PET-OMat-S (machine-learned potential) gives orthorhombic ScCo2In (Cmmm, No. 65) a unit cell volume of 120.0 Å³ and a number of formula units Z of 2.
PBE gives trigonal BaSr2Sn3O9 (P-3m1, No. 164) a unit cell volume (Z = 1) of 210.7 Å³ and a volume per atom of 14.05 Å³.
MACE-MPA-0+D3(BJ) (machine-learned potential) predicts that B1 ZnO has a conventional cell volume (8 atoms) of 79.62 Å³ and a volume per atom of 9.952 Å³.
r2SCAN+rVV10 gives WC-type ZrSe a unit-cell volume (2 atoms) of 39.86 Å³.
CHGNet 0.3.0+D3(BJ) (machine-learned potential) predicts that monoclinic BiSbTe3 (P21/m, No. 11) has a volume of the conventional unit cell (Z = 2) of 326.2 Å³.
MEAM (force field) predicts that Fe2CoNi (P4/mmm) has a unit cell volume (Z = 1) of 46.23 Å³.
GFN1-xTB (tight binding) gives In3GaPAs3 (R3m) a volume of the unit cell (hexagonal axes) of 628.9 Å³ and a number of formula units Z of 3.
r2SCAN+rVV10 gives orthorhombic ScNbCo2Sb2 (Pmn21, No. 31) a volume of the unit cell (12 atoms) of 211.8 Å³.
r2SCAN predicts that tetragonal ScFeGa5 (P4/mmm, No. 123) has a unit cell volume of 113.4 Å³ and a number of atoms in the cell of 7.
r2SCAN gives cubic HfRuTe (F-43m, No. 216) a unit-cell volume of 245.5 Å³, a number of formula units Z of 4 and a volume per atom of 20.46 Å³.
HSE06+D3 gives rhombohedral TaSe2H (R3m, No. 160) a unit cell volume (hexagonal axes, 12 atoms) of 202.5 Å³.
MACE-MPA-0 (a learned potential that was trained on PBE), at its own relaxed structure and not DFT's predicts that Heusler Co2VGa has a unit-cell volume of 189.6 Å³, a number of formula units Z of 4 and a volume per atom of 11.85 Å³.
PBEsol predicts that YAu2Sn (I4/mmm) has a volume of the conventional unit cell of 166.7 Å³ and a number of atoms in the cell of 8.
r2SCAN predicts that D022 VAl3 has a volume of the unit cell of 115.5 Å³, a number of formula units Z of 2 and a volume per atom of 14.44 Å³.
r2SCAN gives monoclinic Co6Rh (C2/m, No. 12) a volume of the unit cell (Z = 2) of 160.1 Å³ and a volume per atom of 11.44 Å³.
r2SCAN predicts that t-LaVO4 has a unit cell volume of 364.6 Å³, a number of formula units Z of 4 and a volume per atom of 15.19 Å³.
HSE06 predicts that Ba3Ti3O8 (C2/m) has a unit cell volume of 392.6 Å³, a number of formula units Z of 2 and a volume per atom of 14.02 Å³.
PET-OMat-S (machine-learned potential) predicts that monoclinic Y4CoNi3Sn2 (Cm, No. 8) (remark: doubtful: it relaxed to a cell whose proportions differ from the given one's by over 8%) has a unit-cell volume of 404.6 Å³, a number of atoms in the cell of 20 and a volume per atom of 20.23 Å³.
r2SCAN predicts that monoclinic Pb5Ge4Si7 (Pm, No. 6) has a volume of the conventional unit cell of 414.9 Å³, a number of atoms in the cell of 16 and a volume per atom of 25.93 Å³.
MACE-MPA-0 (machine-learned potential) gives full-Heusler Co2FeSi a volume of the unit cell (Z = 4) of 177.0 Å³.
r2SCAN predicts that cubic W2MoRu (Fm-3m, No. 225) has a unit cell volume (16 atoms) of 244.6 Å³.
PBEsol predicts that columbite TiO2 has a volume of the unit cell of 121.7 Å³ and a number of atoms in the cell of 12.
r2SCAN+D3(BJ) gives triclinic Se3S5 (P1, No. 1) a cell volume V (8 atoms) of 210.3 Å³ and a volume per atom of 26.29 Å³.
r2SCAN gives AgAsSe2 (P2/c) a cell volume (16 atoms) of 463.2 Å³.
HSE06 predicts that tetragonal GaAl4As5 (I-4m2, No. 119) has a unit cell volume of 457.2 Å³ and a number of atoms in the cell of 20.
r2SCAN+rVV10 predicts that CuSnP (C2/m) has a volume of the conventional unit cell of 246.1 Å³ and a number of atoms in the cell of 12.
MACE-MPA-0 (machine-learned potential) predicts that monoclinic Mo4Rh8Co3Ir (Cm, No. 8) has a unit-cell volume of 440.7 Å³, a number of formula units Z of 2 and a volume per atom of 13.77 Å³.
PET-OMat-S (machine-learned potential) predicts that tetragonal YInN2 (P4/mmm, No. 123) has a cell volume V of 56.13 Å³ and a number of formula units Z of 1.
PBEsol gives HgFeAl4Se8 (F-43m) a conventional cell volume of 1218 Å³ and a number of formula units Z of 4.
PBEsol predicts that hexagonal GeSe (P63/mmc, No. 194) has a cell volume V of 86.47 Å³ and a number of formula units Z of 2.
PBEsol gives trigonal AgIn (P3m1, No. 156) a cell volume (4 atoms) of 81.43 Å³.
r2SCAN+D4 predicts that orthorhombic ScSI (Pmmn, No. 59) has a unit cell volume of 179.8 Å³ and a number of atoms in the cell of 6.